Calculated properties

Zn2Ge2P2SbAs (P1); DFT-PBEsol; lowest q = 0 optical phonon frequency ν$_{opt}$ (minus sign if imaginary) 68.10 cm^-1
BiInO$_{2}$ (P6$_{3}$/mmc), -3.6% biaxial strain in the (11-20) plane; PET-OMat-S (machine-learned potential); lowest q = 0 optical phonon frequency ν$_{opt}$ (minus sign if imaginary) 14.76 cm^-1
Au2SiSe3 (Cmc21), on the lattice of Au2SiS3; r²SCAN+D3(BJ); lowest q = 0 optical phonon frequency ν$_{opt}$ (minus sign if imaginary) 36.21 cm^-1
O$_{8}$PbSiSn$_{2}$ (Cmmm); DFT-PBEsol; lowest q = 0 optical phonon frequency ν$_{opt}$ (minus sign if imaginary) 84.66 cm^-1; mean phonon thermal conductivity κ$_{ph}$ at a temperature of 300 K 11.98 W m⁻¹ K⁻¹; lattice thermal conductivity (κ$_{xx}$ + κ$_{yy}$ + κ$_{zz}$)/3 at 300 K with one isotope per element 12.12 W m⁻¹ K⁻¹
Mo$_{3}$N$_{4}$W (P$\bar{6}$m2), +0.8% uniaxial strain along [11-20]; DFT (r2SCAN); lowest q = 0 optical phonon frequency ν$_{opt}$ (minus sign if imaginary) 116.8 cm^-1
ZnGeSb (P-3m1); hybrid DFT (HSE06); lowest q = 0 optical phonon frequency ν$_{opt}$ (minus sign if imaginary) 23.41 cm^-1
wurtzite InSb (P63mc), +1.5% uniaxial strain along [0001]; DFT (r2SCAN); lowest q = 0 optical phonon frequency ν$_{opt}$ (minus sign if imaginary) 33.14 cm^-1
CoMn$_{2}$Zn (P4mm), at 5 GPa; DFT-PBEsol (remark: doubtful); lowest q = 0 optical phonon frequency ν$_{opt}$ (minus sign if imaginary) 173.3 cm^-1
AlTaTiW (F$\bar{4}$3m); EAM (force field); lowest q = 0 optical phonon frequency ν$_{opt}$ (minus sign if imaginary) 123.8 cm^-1
GeSi3 (P3m1), at 8 GPa; DFT (r2SCAN); lowest q = 0 optical phonon frequency ν$_{opt}$ (minus sign if imaginary) 80.04 cm^-1
Al$_{2}$Cd$_{3}$Te$_{6}$ (R3); MACE-MPA-0 (machine-learned potential); lowest q = 0 optical phonon frequency ν$_{opt}$ (minus sign if imaginary) 34.83 cm^-1
Li$_{5}$O$_{4}$Tl (P2/m); DFT-PBEsol; lowest q = 0 optical phonon frequency ν$_{opt}$ (minus sign if imaginary) 96.78 cm^-1; average electronic part of the relative permittivity 4.082; directionally averaged long-wavelength refractive index 2.020
Zr3Al (P63/mmc); DFT (r2SCAN); lowest q = 0 optical phonon frequency ν$_{opt}$ (minus sign if imaginary) 96.81 cm^-1
Si$_{4}$Sn$_{3}$ (R$\bar{3}$m); DFT-PBEsol; lowest q = 0 optical phonon frequency ν$_{opt}$ (minus sign if imaginary) 31.80 cm^-1; mean phonon thermal conductivity κ$_{ph}$ at a temperature of 300 K 31.25 W m⁻¹ K⁻¹; κ$_{L}$ (⊥ c, 300 K) 35.46 W m⁻¹ K⁻¹; κ$_{ph}$ ∥ c at 300 K 22.83 W m⁻¹ K⁻¹; lattice thermal conductivity (κ$_{xx}$ + κ$_{yy}$ + κ$_{zz}$)/3 at 300 K with one isotope per element 34.87 W m⁻¹ K⁻¹
Au$_{5}$Sr (F$\bar{4}$3m); DFT (r2SCAN); lowest q = 0 optical phonon frequency ν$_{opt}$ (minus sign if imaginary) 37.72 cm^-1
CaMg$_{3}$Se$_{4}$ (Cm), -1.2% uniaxial strain along [010]; DFT (r2SCAN); lowest q = 0 optical phonon frequency ν$_{opt}$ (minus sign if imaginary) 40.88 cm^-1; average electronic part of the relative permittivity 4.143; directionally averaged long-wavelength refractive index 2.035
CdHg$_{3}$MgS$_{5}$ (R3m); DFT (r2SCAN); lowest q = 0 optical phonon frequency ν$_{opt}$ (minus sign if imaginary) 19.43 cm^-1
BrFRb (I4/mmm); DFT-PBEsol; lowest q = 0 optical phonon frequency ν$_{opt}$ (minus sign if imaginary) 43.10 cm^-1; average electronic part of the relative permittivity 2.864; directionally averaged long-wavelength refractive index 1.692; optical birefringence (extraordinary minus ordinary) 0.436
Mo$_{5}$W$_{3}$ (P$\bar{4}$m2); DFT-PBEsol; lowest q = 0 optical phonon frequency ν$_{opt}$ (minus sign if imaginary) 130.2 cm^-1; phonon resistivity ρ$_{ph}$ perpendicular to c at T = 300 K 6.479 uOhm cm; c-axis electron-phonon resistivity at 300 K 6.538 uOhm cm; electron-phonon interaction constant lambda 0.350; average distance an electron travels between collisions at 300 K 12.70 nm
Al$_{3}$Ir$_{2}$Sc (P6/mmm); MACE-MPA-0 (machine-learned potential); lowest q = 0 optical phonon frequency ν$_{opt}$ (minus sign if imaginary) -98.95 cm^-1
BiCuSn (F$\bar{4}$3m); hybrid DFT (HSE06); lowest q = 0 optical phonon frequency ν$_{opt}$ (minus sign if imaginary) 61.31 cm^-1
BiCa$_{2}$MgN (P4/mmm), on the lattice of Ca2MgNSb; DFT (r2SCAN); lowest q = 0 optical phonon frequency ν$_{opt}$ (minus sign if imaginary) 84.58 cm^-1
K$_{4}$SSe (C2/m); r²SCAN+rVV10; lowest q = 0 optical phonon frequency ν$_{opt}$ (minus sign if imaginary) 61.79 cm^-1
Ba2Mg3Al (R-3m); DFT-PBEsol; lowest q = 0 optical phonon frequency ν$_{opt}$ (minus sign if imaginary) 80.87 cm^-1